Simulation summary

DFT-PBE predicts that Sn3Si4Ge [Cm] has a unit cell volume of 420.1 Å³ and a number of formula units Z of 2. DFT-r2SCAN predicts that LiCu2TaSeS3 [C2] has a unit cell volume of 745.7 Å³ and a number of atoms in the cell of 32. DFT-r2SCAN predicts that Cs2SnI6 double perovskite has a unit cell volume (36 atoms) of 1658 Å³ and a volume per atom of 46.05 Å³. DFT-r2SCAN gives Nb4NiP [P4/mcc] a unit cell volume (12 atoms) of 187.2 Å³. rev-vdW-DF2 predicts that Pb4Sb2S5Te2 [R-3m] has a volume of the unit cell (hexagonal axes) of 1083 Å³ and a number of atoms in the cell of 39. r2SCAN+U+rVV10 gives Na3BiMn2O6 [P-1] a unit cell volume (Z = 1) of 145.7 Å³ and a volume per atom of 12.14 Å³. DFT-PBEsol gives BaInSnH [P3m1] a unit cell volume of 102.0 Å³ and a number of atoms in the cell of 4. r2SCAN+rVV10 gives Y2Sc2ZrP3 [P2_1/c] a cell volume (32 atoms) of 640.3 Å³.